First-principles data

Task: estimate the r²SCAN+rVV10 result for TlMn3GaO8 (R-3m).
Answer: unit cell volume (hexagonal axes) 571.0 Å³ and number of atoms in the cell 39

Task: estimate the r2SCAN meta-GGA result for KTaF6 (potassium tantalum fluoride) (R-3m, No. 166).
Answer: cell volume V (hexagonal axes, 24 atoms) 372.6 Å³ and volume per atom 15.53 Å³

Q: What does DFT (PBE) give for Mo2Re2C3 (molybdenum rhenium carbide) (P6_3/mmc, No. 194)?
A: The volume of the unit cell is 153.2 Å³, the number of atoms in the cell is 14 and the volume per atom is 10.94 Å³.

Q: What does r2SCAN meta-GGA give for Pb2Sb2Te5 (P-3m1)?
A: The conventional cell volume (9 atoms) is 318.3 Å³.